{"compound": "Os2RuTi3", "space_group": "P-3m1", "method": "r2SCAN meta-GGA", "line resistivity at 8 nm linewidth and 300 K (square cross-section, r2SCAN) [μΩ-cm]": 28.8}